Computed values

r2SCAN gives LaHfAuAs3 (lanthanum hafnium gold arsenide) (space group P2_1/m, no. 11) a CIELAB lightness L* of 73, a CIELAB a* of -4, a b* of -1 and a C* (CIELAB color) of 4.
r2SCAN predicts that intermetallic Mg3Ag2Bi (space group P4/mmm, no. 123) has a CIELAB lightness L* of 93, a CIELAB a* of -2, a b* of 4 and a C* (CIELAB color) of 5.
r2SCAN predicts that Zr5SiSb3 (space group P63/mcm) has a CIELAB lightness L* of 77, a CIELAB a* of 4, a b* of 6 and a C* (CIELAB color) of 7.
r2SCAN predicts that YPtSn (space group P-62m) has a CIELAB lightness L* of 75, a CIELAB a* of 1, a b* of 5 and a C* (CIELAB color) of 5.